Calculated properties

Formula	Symmetry	System	Theory	Remark	Result
tetragonal Nb2FePdSn2	I-42d	-	r²SCAN	signs depend on the cell's orientation	SHG coefficient d14 -228 pm/V
orthorhombic CsBa2US5	Immm	-	r2SCAN+rVV10	-	electron effective mass for density of states calculations 5.4 m_0; N_C (300 K) 3.2e+20 cm⁻³; gap to the next-higher conduction band in the same spin channel 0.01 eV; density of states effective mass of holes 21 m_0; effective density of states in the valence band at 300 K 2.5e+21 cm⁻³; splitting between the top valence band and the next same-spin band 0.20 eV
tetragonal Li6FeN4	P4_2/nmc	-	r²SCAN	-	Néel temperature T_N 16 K; mean-field ordering temperature 21 K; paramagnetic Curie–Weiss temperature -21 K; energy span of the magnon dispersion 6.0 meV; spin-wave velocity v_sw (maximum) 2.8 km s⁻¹; lowest spin-wave speed c_min 1.7 km s⁻¹
Al(111) (Fm-3m)/HoRh(110) (Pm-3m) interface	-	-	r2SCAN+rVV10	-	work of separation W_sep 2.66 J/m2; shortest interatomic distance across the interface 2.40 angstrom; contact potential difference 0.31 eV
monoclinic Mn5VO12	C2/m	-	r2SCAN+U+rVV10	-	net magnetization 0.9 Bohr magnetons per atom
Hf2RhAl3	P63/mmc	-	r²SCAN	-	nearest-neighbour bond length d(Rh–Al) 2.59 angstrom; nearest-neighbour bond length d(Hf–Al) 3.01 angstrom
orthorhombic CoB (cobalt monoboride)	Pnma	300 K	r²SCAN	-	percentage ratio of third-order to harmonic forces under classical thermal sampling 14; % of heat-carrying phonon scattering from 4ph processes 6; wave-like tunneling share of κ_L in percent 0.00
monoclinic La2IrGa2	C2/m	-	r²SCAN	-	CIE 1976 lightness 77; CIELAB a* 0.00; CIE b* -1; C* value in CIELAB color space 1
Rh2Ir3S8	C2/m	-	r²SCAN	-	Rh-4d N(E_F) per eV per Rh atom 0.53; Ir-5d N(E_F) per eV per Ir atom 0.50; S-3p N(E_F) per eV per S atom 0.40
monoclinic Na2O2·8H2O	C2/c	-	r2SCAN+rVV10	-	bulk/shear modulus ratio 2.47; speed of longitudinal sound waves 5.30 km s⁻¹; shear-wave speed c_s 2.71 km s⁻¹; average sound speed v_avg 3.04 km s⁻¹; T_Debye 456 K; minimum phonon thermal conductivity 1.5 W/m-K
dolomite-type BaTi(BO3)2	R-3	interstitial Ti	HSE06	The perfect crystal gains by a distortion that a defect or a carrier set off in another calculation, so it is probably unstable at 0 K, and these numbers are for the undistorted form	trap level E_t − E_v (+4/+3) 2.26 eV; trap depth E_c − E_t (+4/+3) 1.98 eV
tetragonal Cu2InGaS4	I-4	hole carriers	r2SCAN + SOC	The undoped crystal's own electrons and holes change the coefficient by 10 μV/K or more up to 10¹⁹ per cm³ at 900 K, and the second set's often at heavier doping and lower temperature too. Those values hang on the gap, and on giving electrons and holes the same relaxation time. r2SCAN usually makes a gap too narrow. HSE06 gives these bands a gap of 1.67 eV	peak relaxation-time-normalized power factor at 300 K 18 ×10¹⁰ W/(m K² s); peak relaxation-time-normalized power factor at 600 K 46 ×10¹⁰ W/(m K² s); peak relaxation-time-normalized power factor at 900 K 65 ×10¹⁰ W/(m K² s)
rhombohedral YInSeS	R3m	300 K	r2SCAN+rVV10	-	lattice thermal conductivity along the a axis 1.1 W/m-K; lattice contribution to the b-axis thermal conductivity 1.1 W/m-K; LTC along the c-axis 0.47 W/m-K
Sn3AsTe2	C2/m	(001) surface, 13.1 Å film	r²SCAN	-	average DOS within approximately ±0.2 eV of the Fermi level 0.385 states/eV per atom
AgAuF4	Pmmm	1 + 1 superlattice	PBEsol+D3	-	average DOS within approximately ±0.4 eV of the Fermi level 0.490 states/eV per atom
orthorhombic InAlO3	Pnma	-	r2SCAN, harmonic	-	lowest zone-centre optical mode frequency calculated with r2SCAN (negative if imaginary) 101 cm-1; r2SCAN maximum zone-center phonon frequency without the nonanalytic correction 705 cm-1; r2SCAN frequency of the softest cell-doubling mode (imaginary shown as negative) 89 cm-1; most negative vibrational frequency with the r2SCAN meta-GGA (0 if all frequencies are real) 0 cm-1; r²SCAN maximum phonon frequency ω_max 759 cm-1; ⟨ω_ph⟩ (r2SCAN) 402 cm-1
MgAu6Al5	Cmmm	-	r²SCAN	-	unscreened Drude plasma frequency ħω_p 7.65 eV; minimum unscreened plasma energy over polarizations 7.49 eV; lowest plasmon frequency 15.90 eV; −ε_1/ε_2 at 633 nm 1.4; solar energy absorption of an opaque layer 16 %; luminous transmittance T_lum for a 10 nm thin film 16 %
monoclinic Ba2LaTaO6	C2/m	negative charge carriers (e⁻)	r2SCAN + SOC	-	peak relaxation-time-normalized power factor at 300 K 15 ×10¹⁰ W/(m K² s); peak relaxation-time-normalized power factor at 600 K 45 ×10¹⁰ W/(m K² s); peak relaxation-time-normalized power factor at 900 K 72 ×10¹⁰ W/(m K² s)
Ag12RuO4(PO4)3	F23	-	r²SCAN	-	crystallographic density D_x 6.49 g/cm^3; E_hull (compound itself excluded from the hull) 62 meV per atom; cohesive energy per atom 4.01 eV/atom
LiBaPuTe3	Cmcm	-	r2SCAN+rVV10	-	splitting between the top valence band and the next same-spin band 0.05 eV
monoclinic Na2Sr2MoO6	C2/m	-	r²SCAN	-	formation energy relative to the convex hull 99 meV per atom; cohesive energy per atom 5.00 eV/atom; crystallographic density D_x 3.91 g/cm^3
orthorhombic B3PAsSb	Imm2	P = 6 GPa	GGA-PBEsol	-	calculated band gap 0.4 eV
tetragonal Rb4Ca3Br10	I4/mmm	-	r2SCAN+rVV10 shifted to the HSE06 gap	-	n_⊥c (λ = 589 nm) 1.71; refractive index along the c axis at 589 nm 1.72
distorted antiperovskite Ca3AsN	-	C_As center	r2SCAN with HSE06 band edges	-	trap level E_t − E_v (+1/0) 0.11 eV; trap depth E_c − E_t (+1/0) 1.59 eV; trap level E_t − E_v (0/−1) 0.57 eV; trap depth E_c − E_t (0/−1) 1.13 eV